## SrGe2O5 in P-1, No. 2
r2SCAN results
vibrational entropy (50 K): 8.0 J/(mol K)
vibrational entropy (100 K): 32.8 J/(mol K)
vibrational entropy (200 K): 92.0 J/(mol K)
vibrational entropy (298 K): 144.8 J/(mol K)
vibrational entropy (600 K): 261.6 J/(mol K)
vibrational entropy (1000 K): 358.4 J/(mol K)

## double perovskite La2MgZrO6
r2SCAN results
vibrational entropy (50 K): 15 J/(mol K)
vibrational entropy (100 K): 56 J/(mol K)
vibrational entropy (200 K): 143 J/(mol K)
vibrational entropy (298 K): 217 J/(mol K)
vibrational entropy (600 K): 372 J/(mol K)
vibrational entropy (1000 K): 495 J/(mol K)

## ScCo3C in Pm-3m, No. 221
r2SCAN results
vibrational entropy (50 K): 6.0 J/(mol K)
vibrational entropy (100 K): 30.5 J/(mol K)
vibrational entropy (200 K): 82.0 J/(mol K)
vibrational entropy (298 K): 121.0 J/(mol K)
vibrational entropy (600 K): 200.0 J/(mol K)
vibrational entropy (1000 K): 261.5 J/(mol K)

## CuHgInTe3 in Cm
r2SCAN+rVV10 results
vibrational entropy (50 K): 63.0 J/(mol K)
vibrational entropy (100 K): 132.0 J/(mol K)
vibrational entropy (200 K): 223.8 J/(mol K)
vibrational entropy (298 K): 281.4 J/(mol K)
vibrational entropy (600 K): 384.6 J/(mol K)
vibrational entropy (1000 K): 460.8 J/(mol K)